First-principles data

PET-MAD-S 1.6 (machine-learned potential) predicts that cadmium indium telluride [Fmm2] has a volume of the conventional unit cell of 1008 Å³ and a number of atoms in the cell of 28.